{"compound": "Sc₂O₂S", "space_group": "#194", "system": "N_S", "method": "r²SCAN with HSE06 band edges", "(0/-) CTL above the VBM [eV]": 1.15, "(0/-) CTL below the CBM [eV]": 2.04}